Computed values

DFT (PBEsol) predicts that HfMnPdRh (space group F-43m, cubic) (remark: another spin order may be lower) has a net moment of 4.20 μB/formula unit.
r²SCAN+U gives Li2MnAsO6 (space group C2) a total magnetic moment per formula unit of 2.0 Bohr magnetons.
revTPSS predicts that kamiokite (Fe$_2$Mo$_3$O$_8$) has a magnetic moment per formula unit of 0.17 μB.
r²SCAN+rVV10 predicts that Ga3S4 (space group Imm2) has a net magnetic moment of 0.00 μB/formula unit.
r²SCAN+rVV10 predicts that Eu2H3S3Cl (space group Pm) has a magnetic moment of 14.00 μB/formula unit.
DFT (r2SCAN) predicts that HfMnIr$_2$ (space group Pmmm, orthorhombic) has a total spin moment per formula unit of 0.00 μB.
TPSS gives Mn$_2$AlB$_2$ MAB phase (remark: other calculations of this phase find no net moment) a net magnetic moment of 0.88 μB/formula unit.
r²SCAN+U predicts that Rb$_2$ScPu$_3$O$_{12}$ (space group C2/m, monoclinic) has a magnetic moment per formula unit of 0.00 μB.
DFT (PBEsol) gives LiZrNbN$_3$ (space group Cmcm, orthorhombic) a total spin moment per formula unit of 0.00 μB.
DFT (r2SCAN) gives Ti$_3$Co$_4$Ge$_4$ (space group Immm, orthorhombic) a total spin moment of 0.00 μB/formula unit.
DFT (r2SCAN) predicts that MnCo2CuInSi (space group P3m1) (remark: the magnetic order is undecided) has a magnetic moment per formula unit of 5.0 μB.
DFT (r2SCAN) gives Lu$_6$Hf$_3$N$_{10}$ (space group C2/m, monoclinic) a net magnetic moment of 0.00 μB/formula unit.
DFT (r2SCAN) predicts that Al$_2$TaO$_5$ (space group R-3m, rhombohedral) (remark: the magnetic order is undecided) has a total spin moment of 0.33 μB/formula unit.
DFT (PBE) predicts that Mn$_3$PtF$_8$ (space group P-42m, tetragonal) (remark: another spin order may be lower) has a total spin moment of 3.0 μB per formula unit.
hybrid DFT (HSE06) gives A15 Cr$_3$Ga (remark: in its own antiferromagnetic order) a total magnetic moment per formula unit of 0.00 Bohr magnetons.
DFT (r2SCAN) gives Y$_3$Zn$_3$Sn$_2$ (space group Cmcm, orthorhombic) a total spin moment of 1.42 μB per formula unit.